Computed values

[PET-OMat-S+D3(BJ) (machine-learned potential)] ZrTe5 [Cmcm]: cell volume V = 767.6 Å³, number of atoms in the cell = 24
[r2SCAN] Ni2AuSn4 [R-3m]: unit-cell volume (hexagonal axes) = 413.8 Å³, number of atoms in the cell = 21
[r²SCAN+rVV10] ordered CdTe0.8Se0.2 [#82]: cell volume (20 atoms) = 665.2 Å³
[rev-vdW-DF2] alpha-germanium(II) selenide [#62]: unit-cell volume (8 atoms) = 188.7 Å³
[PBEsol] In2AlAs3 [#119]: unit cell volume = 314.5 Å³, number of formula units Z = 2
[PBEsol] V2Si5C7 [#160]: volume of the unit cell (hexagonal axes) = 446.9 Å³, number of atoms in the cell = 42
[r²SCAN+D4] (NO2)ClF4 [#12]: unit cell volume (Z = 2) = 218.9 Å³, volume per atom = 13.68 Å³
[rSCAN] Ta2AuZn [#35]: cell volume (8 atoms) = 134.8 Å³